DFT results

At the r2SCAN+rVV10 level, BaCa2Te3 (P-3m1, trigonal) (at 600 K) shows a κ_lat of 2.0 W/(m K), a lattice contribution to thermal conductivity in the isotopically pure limit of 2.1 W/(m K), a κL at 100 nm grain size of 1.6 W/(m K), a thermal diffusivity α (lattice only) of 1.8 mm²/s, an isochoric heat capacity Cv of 1.16 MJ/(m³ K) and an anharmonic phonon line width in % of frequency (heat-capacity-weighted average) of 3.7.
According to DFT (r2SCAN), Ba2AgGa4Ge3 (P-4m2, tetragonal) has an electric field gradient Vzz at Ba of -2.98 ×10²¹ V/m², a Ba-site field-gradient asymmetry parameter of 0.08, an absolute value of the nuclear quadrupole coupling constant of barium of 17.0 MHz, a highest Ba NQR frequency of 8.51 MHz, an electric field gradient Vzz at Ag of -6.21 ×10²¹ V/m² and an Ag-site field-gradient asymmetry parameter of 0.00.
According to r2SCAN+rVV10, P6/mmm YSi2(10-10) on I-4 ZnAl2Se4(001) (remark: this method failed a lab check: work of separation) has an ideal work of separation of 0.80 J/m2.
At the DFT (r2SCAN) level, CrN (P-6m2, hexagonal) (no spin) shows a calculated bandgap energy of 0.00 eV.